Calculated properties

- Pb4CdTe3Se2 [C2/m]: BEEF-vdW volume of the unit cell (20 atoms) 663.7 Å³
- Rh3InSnSb [P-6]: r2SCAN volume of the unit cell 117.4 Å³, number of atoms in the cell 6
- La2Au2AlInGa4 [Pmm2]: WC volume of the unit cell 210.5 Å³, number of atoms in the cell 10
- LiSrLa7Co2O16 [P1]: r2SCAN+U volume of the unit cell (Z = 1) 361.8 Å³, volume per atom 13.40 Å³